crystal	symmetry	method	remark	M_tot per f.u. [μB]
CrZn2ScO5	P63/mmc, hexagonal	PBE+U	another spin order may be lower	3.00